Calculated properties

r2SCAN meta-GGA run on LaAg2GaGe in P4/nmm finished: unscreened Drude plasma frequency ħω_p = 4.66 eV, smallest principal value of unscreened ħω_p = 4.03 eV, first (lowest) plasmon energy = 12.20 eV, plasmonic quality factor −ε1/ε2 at 633 nm = 0.09, opaque-surface solar absorptance α_sol = 41 %, T_vis of a 10 nm film = 31 %
r2SCAN meta-GGA run on Ti5Fe4Al in P4/mmm finished: unscreened Drude plasma frequency ħω_p = 3.66 eV, smallest principal value of unscreened ħω_p = 2.33 eV, first (lowest) plasmon energy = 15.73 eV, opaque-surface solar absorptance α_sol = 43 %, T_vis of a 10 nm film = 22 %, spectral width of the hyperbolic regime = 0.00 eV
r2SCAN meta-GGA run on ScRh3Ga2 in Cmmm finished: unscreened Drude plasma frequency ħω_p = 3.66 eV, smallest principal value of unscreened ħω_p = 2.98 eV, first (lowest) plasmon energy = 13.26 eV, opaque-surface solar absorptance α_sol = 49 %, T_vis of a 10 nm film = 28 %, spectral width of the hyperbolic regime = 0.00 eV
r2SCAN meta-GGA run on ScMg2Ag2 in Cmmm finished: unscreened Drude plasma frequency ħω_p = 5.45 eV, smallest principal value of unscreened ħω_p = 5.20 eV, first (lowest) plasmon energy = 10.52 eV, plasmonic quality factor −ε1/ε2 at 633 nm = 0.32, opaque-surface solar absorptance α_sol = 32 %, T_vis of a 10 nm film = 27 %
r2SCAN meta-GGA run on ZrRuPtIn in F-43m finished: unscreened Drude plasma frequency ħω_p = 3.74 eV, first (lowest) plasmon energy = 13.80 eV, opaque-surface solar absorptance α_sol = 50 %, T_vis of a 10 nm film = 23 %, ⟨ε2^inter⟩ (800–2500 nm) = 20
r2SCAN meta-GGA run on BaCu₅Ga₂ in Immm finished: unscreened Drude plasma frequency ħω_p = 5.10 eV, smallest principal value of unscreened ħω_p = 3.97 eV, first (lowest) plasmon energy = 11.62 eV, plasmonic quality factor −ε1/ε2 at 633 nm = 1.6, opaque-surface solar absorptance α_sol = 28 %, T_vis of a 10 nm film = 38 %
r2SCAN meta-GGA run on Zr₃N₂ in P-3m1 finished: unscreened Drude plasma frequency ħω_p = 3.51 eV, smallest principal value of unscreened ħω_p = 3.43 eV, first (lowest) plasmon energy = 14.85 eV, opaque-surface solar absorptance α_sol = 41 %, T_vis of a 10 nm film = 21 %, spectral width of the hyperbolic regime = 0.00 eV
r2SCAN meta-GGA run on La3Cu2Al2 in Immm finished: unscreened Drude plasma frequency ħω_p = 2.71 eV, smallest principal value of unscreened ħω_p = 2.08 eV, first (lowest) plasmon energy = 12.18 eV, plasmonic quality factor −ε1/ε2 at 633 nm = 0.38, opaque-surface solar absorptance α_sol = 38 %, T_vis of a 10 nm film = 28 %